Simulation summary

DFT-PBEsol gives In5P2Sb3 [No. 71] a unit cell volume of 490.2 Å³ and a number of formula units Z of 2.

DFT-PBE gives Sc8Mg5Al7 [No. 166] a unit cell volume (hexagonal axes) of 1216 Å³ and a number of atoms in the cell of 60.

DFT-r2SCAN gives Sc5Pd4Si6 [Immm] a unit cell volume of 498.0 Å³, a number of atoms in the cell of 30 and a volume per atom of 16.60 Å³.

GFN1-xTB (tight binding) predicts that 24R-silicon carbide has a unit cell volume (hexagonal axes, 48 atoms) of 541.6 Å³.